Pt2Ge/InP(110) by r2SCAN with HSE06 band edges (remark: this method failed a lab check: a barrier's change between two contacts on one III–V crystal; this method failed a lab check: a barrier's change between two nitrides or other such compounds on Si or Ge) → electron barrier 0.381 eV, hole barrier 0.955 eV
C32H28CaO14PbS4 (C2/m, no. 12) by r2SCAN+rVV10 → hole density of states mass 9.6 m_e, effective density of valence states at 300 K 7.5e+20 per cm³, distance to the next valence band 0.59 eV
Li4SrSb2 (R-3m, no. 166) by HSE06 → calculated smallest direct gap 2.117 eV
HfO2 (Pca21), Zr on Hf's site next to interstitial H by HSE06 → transition level above valence band (+1/-1) 4.03 eV, transition level below conduction band (+1/-1) 2.05 eV